{"formula": "TaW2Si6", "sg": "C222, #21", "xc": "r2SCAN meta-GGA", "absorption of a small sphere in water (400 to 700 nm) [μm²/μm³]": 6.6, "absorption of a small sphere in water (700 to 1350 nm) [μm²/μm³]": 2.4}